First-principles data

KSiB3 in Cm, No. 8 by r²SCAN+rVV10 → unit-cell volume 506.4 Å³, number of atoms in the cell 40
V4Mn2CoSi in R-3m, No. 166 by DFT-r2SCAN → unit cell volume (hexagonal axes, Z = 3) 312.7 Å³
CuAu-ordered AlGaAs2 in P-4m2 by GFN1-xTB (tight binding) → unit-cell volume (4 atoms) 91.20 Å³, volume per atom 22.80 Å³
Ce3Al in P6_3/mmc, No. 194 by HSEsol → unit cell volume (Z = 2) 231.8 Å³
Sc2GaN3 in Immm, No. 71 by PET-OMAD-S (machine-learned potential) → cell volume 127.5 Å³, number of formula units Z 2, volume per atom 10.62 Å³
MnBe2Al4 in Cmcm by DFT-r2SCAN → unit cell volume 374.9 Å³, number of atoms in the cell 28
ordered CsCuCdSe1.5S0.5 in Cm, No. 8 by SevenNet-l3i5 (machine-learned potential) → unit-cell volume (20 atoms) 614.5 Å³
hexagonal close-packed Mg by DFT-r2SCAN → unit cell volume 44.86 Å³, number of atoms in the cell 2, volume per atom 22.43 Å³
RbY2SbS5 in P2_1/c, No. 14 by DFT-r2SCAN → unit cell volume (36 atoms) 972.4 Å³
Sr8YV3O16 in I4/m, No. 87 by r²SCAN+U → volume of the unit cell (Z = 4) 1579 Å³, volume per atom 14.10 Å³
RbLi6TaO6 in R-3m, No. 166 by r²SCAN+rVV10 → cell volume V (hexagonal axes, 42 atoms) 421.7 Å³
MnVO4 in C2/c, No. 15 by r²SCAN+U → conventional cell volume 292.1 Å³, number of atoms in the cell 24, volume per atom 12.17 Å³
Sc in Fm-3m by DFT (LDA) → cell volume 89.19 Å³, number of atoms in the cell 4
CsRb2KH4 in Cmmm, No. 65 by DFT (LDA) → cell volume V 373.8 Å³, number of formula units Z 2, volume per atom 23.36 Å³
Mg6Se5S in P-62m by r²SCAN+D4 → cell volume (12 atoms) 238.1 Å³
LaI3 in P21/m by DFT-r2SCAN → cell volume V 351.5 Å³, number of atoms in the cell 8, volume per atom 43.94 Å³
Ti3CN2 in P-3m1, No. 164 by DFT (LDA) → volume of the conventional unit cell 55.95 Å³, number of atoms in the cell 6
Mn2SnMoO7 in Cm, No. 8 by DFT (LDA) → unit cell volume 293.8 Å³, number of formula units Z 2
MnMgGe in I4mm, No. 107 by DFT-PBEsol → volume of the conventional unit cell 88.69 Å³, number of formula units Z 2
BaAgTeF in P4/nmm, No. 129 by DFT-r2SCAN → unit cell volume (8 atoms) 200.1 Å³, volume per atom 25.02 Å³
In in Im-3m, No. 229 by MACE-MPA-0 (machine-learned potential) → unit cell volume (2 atoms) 55.00 Å³, volume per atom 27.50 Å³
InSbOF5 in C2/m by DFT-PBEsol → unit cell volume (32 atoms) 504.0 Å³
B2 RhAl by DFT-r2SCAN → unit cell volume 26.41 Å³, number of formula units Z 1
TaCuZnGa in Pmmm by DFT-r2SCAN → volume of the unit cell 57.56 Å³, number of formula units Z 1
K2Co2Ge2O7 in Ama2, No. 40 by PBE+U → unit cell volume (Z = 4) 803.4 Å³
Sr6HfO8 in Fm-3m, No. 225 by SevenNet-0 (machine-learned potential) → volume of the unit cell 1059 Å³, number of atoms in the cell 60
Sr2Rh3Sn in R-3m, No. 166 by DFT-r2SCAN → cell volume (hexagonal axes) 370.6 Å³, number of formula units Z 3
ordered Cd0.4Zn0.6S0.2Se0.8 in C2, No. 5 by PET-OMAD-S (machine-learned potential) → cell volume 476.5 Å³, number of atoms in the cell 20
Rb2LaBiTe2S2 in P2/m, No. 10 by BLYP → unit cell volume (8 atoms) 307.4 Å³
PbAl2ZrO6 in Amm2 by DFT-HSE06 → volume of the conventional unit cell 224.3 Å³, number of atoms in the cell 20
C22H16Ag4N14O12 in P-1 by r²SCAN+rVV10 → volume of the conventional unit cell 665.7 Å³, number of formula units Z 1
Au2As3 in C2/m, No. 12 by DFT-r2SCAN → unit cell volume 449.9 Å³, number of formula units Z 4